Calculated properties

Within HSE06+SOC, negative charge carriers (e⁻) in C$_7$H$_9$N$_2$NaO$_6$ (P$\bar{1}$) (remark: The electrons are so heavy that they may hop rather than move in bands, which the calculation assumes) is found to have a Seebeck coefficient (1e+18 cm⁻³ doping, 900 K) of -819 μV/K, a Seebeck coefficient (1e+19 cm⁻³ doping, 900 K) of -621 μV/K, a Seebeck coefficient (1e+20 cm⁻³ doping, 900 K) of -422 μV/K and a Seebeck coefficient (1e+21 cm⁻³ doping, 900 K) of -225 μV/K. Within r2SCAN+SOC, negative charge carriers (e⁻) in VCu$_2$AgSe$_4$ (P$\bar{4}$2m) (remark: The undoped crystal's own electrons and holes change the coefficient by 10 μV/K or more up to 10¹⁸ per cm³ at 600 K and up to 10¹⁹ at 900 K, and the second set's often at heavier doping and lower temperature too. Those values, of which some even have their sign reversed, hang on the gap, and on giving electrons and holes the same relaxation time. r2SCAN usually makes a gap too narrow. HSE06 gives these bands a gap of 1.59 eV) is found to have a Seebeck coefficient (1e+18 cm⁻³ doping, 900 K) of 356 μV/K, a Seebeck coefficient (1e+19 cm⁻³ doping, 900 K) of -246 μV/K, a Seebeck coefficient (1e+20 cm⁻³ doping, 900 K) of -425 μV/K and a Seebeck coefficient (1e+21 cm⁻³ doping, 900 K) of -237 μV/K. P-type carriers in SnHgAg$_2$SeS$_3$ (Cm) was studied in HSE06+SOC, where its Seebeck coefficient (1e+18 cm⁻³ doping, 900 K) equals 455 μV/K, its Seebeck coefficient (1e+19 cm⁻³ doping, 900 K) equals 518 μV/K, its Seebeck coefficient (1e+20 cm⁻³ doping, 900 K) equals 330 μV/K and its Seebeck coefficient (1e+21 cm⁻³ doping, 900 K) equals 163 μV/K. Negative charge carriers (e⁻) in α-LaS$_2$ was studied in HSE06+SOC, where its Seebeck coefficient (1e+18 cm⁻³ doping, 900 K) equals -519 μV/K, its Seebeck coefficient (1e+19 cm⁻³ doping, 900 K) equals -323 μV/K and its Seebeck coefficient (1e+20 cm⁻³ doping, 900 K) equals -144 μV/K.